First-principles data

compound; space group; functional; Hill shear modulus [GPa]; E_Hill [GPa]; Poisson's ratio (Voigt–Reuss–Hill average); polycrystalline longitudinal sound velocity [km s⁻¹]; S-wave velocity of the polycrystalline material [km s⁻¹]; Debye temperature from elastic wave velocities [K]
AlCu2ScSe4; Aem2; PET-OMAD-S (machine-learned potential); 10.67; 30.32; 0.421; 4.044; 1.494; 179.2